Within PET-OMat-S (machine-learned potential), MoGaO3 in C2/c, monoclinic (remark: not the ground state) is found to have a volume of the conventional unit cell (Z = 8) of 545.4 Å³. Zn2HfO4 in Cmmm, orthorhombic was studied in r²SCAN, where its volume of the conventional unit cell equals 166.0 Å³ and its number of atoms in the cell equals 14. ordered Mg0.25Cd0.75Te in I-42m, tetragonal was studied in HSEsol, where its volume of the conventional unit cell equals 539.5 Å³ and its number of atoms in the cell equals 16. Within optB86b-vdW, CrIr3 in Pm-3m, cubic is found to have a volume of the conventional unit cell of 55.04 Å³ and a number of atoms in the cell of 4. Within rev-vdW-DF2, TiPtS2Te2 in P1, triclinic (remark: doubtful: it relaxed to a cell whose proportions differ from the given one's by over 8%) is found to have a volume of the conventional unit cell (Z = 1) of 133.5 Å³ and a volume per atom of 22.25 Å³. Within PBEsol, Mg9InGa2 in P4/mmm, tetragonal is found to have a volume of the conventional unit cell (12 atoms) of 248.7 Å³. Within GFN1-xTB (tight binding), Cu in Fm-3m is found to have a volume of the conventional unit cell of 55.90 Å³ and a number of atoms in the cell of 4. NaAlP2SeS5 in P1 was studied in PET-MAD-S 1.6+D3(BJ) (machine-learned potential), where its volume of the conventional unit cell equals 212.5 Å³ and its number of formula units Z equals 1. In2AlGaTe4 in I-42m, tetragonal was studied in r²SCAN, where its volume of the conventional unit cell equals 497.9 Å³, its number of atoms in the cell equals 16 and its volume per atom equals 31.12 Å³. C7H3F2P in P21/m was studied in rVV10, where its volume of the conventional unit cell equals 332.4 Å³ and its number of atoms in the cell equals 26. Within PBE, wurtzite MgO in P63mc is found to have a volume of the conventional unit cell of 50.14 Å³ and a number of formula units Z of 2. Ge3Se5F2 in P-1, triclinic was studied in r2SCAN+rVV10, where its volume of the conventional unit cell (20 atoms) equals 508.2 Å³ and its volume per atom equals 25.41 Å³.